According to r²SCAN, rhombohedral KMg3(CO3)4 (space group R32, #155) has a n(K 3p) per atom summed over filled states of 6.0, a barycentre of the filled part of the K 3p band referenced to the Fermi energy of -10.90 eV, a n(C 2p) per atom summed over filled states of 1.4, a barycentre of the filled part of the C 2p band referenced to the Fermi energy of -6.10 eV, a n(O 2p) per atom summed over filled states of 4.9 and a barycentre of the filled part of the O 2p band referenced to the Fermi energy of -3.34 eV.

According to r²SCAN, tetragonal VNi12Sn3 (space group P4/mmm, #123) has a n(Sn 5p) per atom summed over filled states of 3.0 and a barycentre of the filled part of the Sn 5p band referenced to the Fermi energy of -4.76 eV.

According to r²SCAN, Sc4NiBi2 (space group I4/mcm) has a n(Sc 3d) per atom summed over filled states of 1.8, a barycentre of the filled part of the Sc 3d band referenced to the Fermi energy of -1.60 eV, a n(Ni 3d) per atom summed over filled states of 8.7, a barycentre of the filled part of the Ni 3d band referenced to the Fermi energy of -2.37 eV, a n(Bi 6s) per atom summed over filled states of 1.7 and a barycentre of the filled part of the Bi 6s band referenced to the Fermi energy of -10.88 eV.

At the r²SCAN level, tetragonal PuPd6Hg (space group P4/mmm, #123) shows a n(Pu 6d) per atom summed over filled states of 2.7, a barycentre of the filled part of the Pu 6d band referenced to the Fermi energy of -3.08 eV, a n(Pu 5f) per atom summed over filled states of 5.0, a barycentre of the filled part of the Pu 5f band referenced to the Fermi energy of -1.89 eV, a n(Pd 4d) per atom summed over filled states of 9.3 and a barycentre of the filled part of the Pd 4d band referenced to the Fermi energy of -2.54 eV.

According to r²SCAN, tetragonal WPd12Al3 (space group P4/mmm, #123) has a n(W 5d) per atom summed over filled states of 4.6, a barycentre of the filled part of the W 5d band referenced to the Fermi energy of -3.64 eV, a n(Pd 4d) per atom summed over filled states of 9.3, a barycentre of the filled part of the Pd 4d band referenced to the Fermi energy of -3.10 eV, a n(Al 3p) per atom summed over filled states of 1.9 and a barycentre of the filled part of the Al 3p band referenced to the Fermi energy of -3.88 eV.

According to r²SCAN+rVV10, monoclinic TlSrPO4 (space group P21/m, #11) has a n(Tl 6s) per atom summed over filled states of 1.9, an occupied Tl 6s band center relative to the valence band maximum of -2.32 eV, a n(Tl 6p) per atom summed over filled states of 0.5, an occupied Tl 6p band center relative to the valence band maximum of -2.28 eV, a n(P 3p) per atom summed over filled states of 1.0 and an occupied P 3p band center relative to the valence band maximum of -4.40 eV.

According to r²SCAN, orthorhombic Sc3Ag4Sn4 (space group Immm, #71) has a n(Sn 5p) per atom summed over filled states of 3.4 and a barycentre of the filled part of the Sn 5p band referenced to the Fermi energy of -2.90 eV.

According to r²SCAN, orthorhombic EuH2 (space group Pnma, #62) has a n(Eu 5d) per atom summed over filled states of 1.4, an occupied Eu 5d band center relative to the valence band maximum of -4.03 eV, a n(Eu 4f) per atom summed over filled states of 6.9, an occupied Eu 4f band center relative to the valence band maximum of -0.20 eV, a n(H 1s) per atom summed over filled states of 1.1 and an occupied H 1s band center relative to the valence band maximum of -4.18 eV.

According to r²SCAN, trigonal Ti2Rh3Ga (space group P-3m1, #164) has a n(Ga 4p) per atom summed over filled states of 2.4 and a barycentre of the filled part of the Ga 4p band referenced to the Fermi energy of -4.20 eV.

At the r²SCAN+rVV10 level, triclinic C7H4N2F2 (space group P-1, #2) shows a n(F 2p) per atom summed over filled states of 5.3 and an occupied F 2p band center relative to the valence band maximum of -4.78 eV.

According to r²SCAN, Pd2TiIn (space group P63/mmc) has a n(In 5p) per atom summed over filled states of 2.4 and a barycentre of the filled part of the In 5p band referenced to the Fermi energy of -2.95 eV.

According to r²SCAN, orthorhombic SrCu (space group Pnma, #62) has a n(Cu 3d) per atom summed over filled states of 9.9 and a barycentre of the filled part of the Cu 3d band referenced to the Fermi energy of -2.89 eV.